{"formula": "tetragonal ZnAg2SiO4", "sg": "No. 82", "xc": "r²SCAN", "minimum splitting between the top two valence bands near the VBM [eV]": 0.09, "minimum eigenvalue of the hole effective-mass tensor [mₑ]": 2.53, "effective hole mass mh* along the direction of largest mass [mₑ]": 6.38, "depth of the highest opposite-spin valence state below the valence band maximum [eV]": 0.00, "vertical energy spacing from the valence band edge to the next band below [eV]": 0.30}